Simulation summary

barium sulfide (100) on top of NaTmS2(10-14); r2SCAN+rVV10 with HSE06 band edges (remark: 4f levels left out); valence offset (film less substrate) 0.32 eV; conduction offset (film less substrate) 0.22 eV
Ba6In5N (space group R-3c, #167), neutral nitrogen vacancy defect (VN), N-rich conditions; r²SCAN; formation energy 2.0 eV